Simulation summary

Cu2Al2Te3Se [C2, monoclinic] by HSE06+D3 → computed direct band gap 2.14 eV, computed E_gap with SO coupling 1.98 eV, density 5.37 g cm⁻³, E_compound − E_competing phases 13 meV per atom